Computed values

We ran r2SCAN shifted to the HSE06 gap on Ba2RhTaO6 in P63/mmc and found that its long-wavelength refractive index is 2.21, its optical permittivity ε$_{opt}$ is 4.89, its refractive index at 589 nm is 2.28, its long-wavelength Δn is 0.052, its 589 nm birefringence is 0.064 and its V-number is 24. When the oxygen vacancy in Mo$_{2}$YSbO$_{9}$ in C2/c (8f (0.08, 0.01, 0.9)) is calculated with r2SCAN with HSE06 band edges, the ZPL for capture of a valence-band hole (initial charge state +1) is 2.31 eV, the relaxation energy for hole capture in charge state +1 is 1.37 eV, the mean energy of the phonons coupled to hole capture by a centre of charge +1 is 57 meV, the classical barrier for nonradiative hole capture in charge state +1 is 0.16 eV, the luminescence band maximum for radiative capture of a hole by the defect with charge +1 is 0.93 eV and the emission linewidth at 300 K for hole capture by the +1 charge state is 0.74 eV. When Mg$_{2}$Rb$_{3}$Cl$_{7}$ in I4/mmm is calculated with r2SCAN+rVV10, the m$_{e}$* is 0.44 mₑ. When LiRbSi$_{2}$O$_{5}$ in P2$_{1}$ is calculated with r2SCAN shifted to the HSE06 gap, the direct absorption onset at α = 1 μm⁻¹ is 6.94 eV, the calculated onset energy in excess of the band gap E$_{g}$ is 0.32 eV, the direct absorption onset at α = 10 μm⁻¹ is 8.57 eV, the linear absorption coefficient (direct transitions, 589 nm) is 0.00 per μm and the ideal solar cell efficiency for a 0.5 μm thick absorber with direct absorption only is 0.0 %. When forsterite (dimagnesium silicate) is calculated with revPBE, the bulk modulus is 110 GPa. Experimentally, it has a bulk modulus of 127 GPa. When tin-119 Mössbauer spectra of Sn$_{3}$Pd$_{12}$Fe in P4/mmm is calculated with r2SCAN, the ⟨δ⟩ relative to CaSnO$_{3}$ or SnO$_{2}$ is 1.68 mm/s. We ran r2SCAN on the Bi$_{2}$TmO$_{4}$Br(001) surface in P4/mmm (top layer a half layer of Br, then Bi) (remark: 4f levels left out) and found that its mean tensile surface stress (τ$_{11}$ + τ$_{22}$)/2 is 0.4 N/m. When GaNiDy$_{3}$S$_{7}$ in P6$_{3}$ is calculated with HSE06 (remark: 4f levels left out), the calculated energy band gap is 2.85 eV. We ran r2SCAN with HSE06 band edges on an oxygen-on-fluorine antisite defect in WBa$_{2}$O$_{3}$F$_{4}$ in Cc (4a (0.19, 0.08, 0.89)) and found that its ZPL energy for electron capture by the 0 charge state is 3.21 eV, its relaxation energy for electron capture in charge state 0 is 1.78 eV, its mean energy of the phonons coupled to electron capture by a center of charge 0 is 53 meV, its Huang–Rhys factor S (lower bound, electron capture, q = 0) is 33.5, its classical energy barrier to non-radiative electron capture by the defect in charge state 0 is 0.29 eV and its peak emission energy E$_{em}$ for electron capture at charge 0 (if radiative) is 1.43 eV. We ran r2SCAN+rVV10 on PSeS3 in P21/c and found that its V$_{zz}$ at the P nucleus is -3.68 ×10²¹ V/m², its phosphorus electric field gradient (EFG) asymmetry parameter is 0.38, its V$_{zz}$ at the Se nucleus is -71.3 ×10²¹ V/m² and its selenium electric field gradient (EFG) asymmetry parameter is 0.33. We ran r2SCAN+SOC on free holes in GaMg$_{2}$PN$_{4}$ in Pmn2$_{1}$ and found that its (S²σ/τ)_max at T = 300 K is 14 ×10¹⁰ W/(m K² s), its (S²σ/τ)_max at T = 600 K is 27 ×10¹⁰ W/(m K² s) and its (S²σ/τ)_max at T = 900 K is 35 ×10¹⁰ W/(m K² s). When In$_{2}$TeSe in P-6m2 is calculated with r2SCAN+SOC (remark: The undoped crystal's own electrons and holes change the coefficient by 10 μV/K or more up to 10¹⁸ per cm³ at 600 K and up to 10¹⁹ at 900 K, and the second set's often at heavier doping and lower temperature too. Those values, of which some even have their sign reversed, hang on the gap, and on giving electrons and holes the same relaxation time. r2SCAN usually makes a gap too narrow. HSE06 gives these bands a gap of 0.59 eV), the a-axis Seebeck coefficient α$_{a}$ (undoped, T = 300 K) is -497 uV/K, the a-axis Seebeck coefficient α$_{a}$ (undoped, T = 600 K) is -276 uV/K and the a-axis Seebeck coefficient α$_{a}$ (undoped, T = 900 K) is -200 uV/K. When ScZrAg4 in P4/mmm is calculated with r2SCAN, the Ag–Ag nearest-neighbor distance is 2.89 angstrom, the nearest-neighbour Sc–Ag distance is 2.91 angstrom and the nearest-neighbour Zr–Ag distance is 2.94 angstrom. We ran r2SCAN on VZr$_{2}$SrN$_{5}$ in P2$_{1}$/m (remark: the magnetic order is undecided) and found that its highest magnetic moment on any atom is 0.16 μB, its magnetization is 0.00 T, its Fermi-level spin polarization magnitude is 0.00 % and its energy change from FM to the most stable non-FM ordering is -1 meV per magnetic atom. We ran r2SCAN on TiSc$_{2}$K$_{2}$S$_{6}$ in C2/m and found that its magnitude of the Sc quadrupole coupling constant is 1.46 MHz, its highest Sc NQR frequency is 0.310 MHz, its V$_{zz}$ at the Ti nucleus is -0.39 ×10²¹ V/m², its titanium electric field gradient (EFG) asymmetry parameter is 0.96, its magnitude of the Ti quadrupole coupling constant is 2.34 MHz and its highest Ti NQR frequency is 0.451 MHz. We ran r2SCAN+rVV10 on Rh(001) in contact with Y$_{2}$SiO$_{5}$(001) (remark: this method failed a lab check: a work of adhesion's change between two substrates) and found that its ideal work of separation is 1.34 J/m^2, its effective work of adhesion min(W$_{sep}$, 2γ_metal) is 1.34 J/m^2 and its contact angle is 124 deg.